Simulation summary

With r2SCAN, we obtain for Ru-99 Moessbauer spectrometry of Ru3Ir [Pmmn] a mean isomer shift δ with respect to metallic ruthenium of -0.05 mm/s.

With r2SCAN, we obtain for Ru-99 Moessbauer spectrometry of CuRuO(AsO4) [P-1] a mean isomer shift δ with respect to metallic ruthenium of -0.56 mm/s.

With r2SCAN, we obtain for Ru-99 Moessbauer spectrometry of Ta3MnRu2 [Cmmm] a mean isomer shift δ with respect to metallic ruthenium of 0.01 mm/s.

Calculations on Ru-99 Moessbauer spectrometry of LiSr2La2RuO8 [Imm2] with r2SCAN yield a mean isomer shift δ with respect to metallic ruthenium of 0.09 mm/s.

With r2SCAN, we obtain for the 99Ru Mössbauer spectrum of Ru3Al2Ge [Cmmm] a mean isomer shift δ with respect to metallic ruthenium of -0.48 mm/s.